First-principles data

Cu2ZnSiTe3S (Cm) by r²SCAN with independent particles and HSE06's gap, where absorption reaches 1 per μm (remark: by direct transitions alone, 0.30 eV above the indirect gap) → photon energy at which absorption reaches 1 per μm 1.50 eV
ZrNbO3N (P21/c, #14), gap: G0W0, wavelength: 589, thickness: 500 by r²SCAN with independent particles and G0W0's gap, where absorption reaches 1 per μm (remark: by direct transitions alone, 0.06 eV above the indirect gap) → photon energy at which absorption reaches 1 per μm 3.17 eV
HfZrCl8 (C2), gap: HSE06, wavelength: 589, thickness: 500 by r²SCAN+rVV10 with independent particles and HSE06's gap, where absorption reaches 1 per μm (remark: by direct transitions alone, 0.13 eV above the indirect gap) → photon energy at which absorption reaches 1 per μm 4.50 eV
ScAl2CON (R-3m, #166) by r²SCAN with independent particles and HSE06's gap, where absorption reaches 1 per μm (remark: by direct transitions alone, 1.65 eV above the indirect gap) → photon energy at which absorption reaches 1 per μm 2.76 eV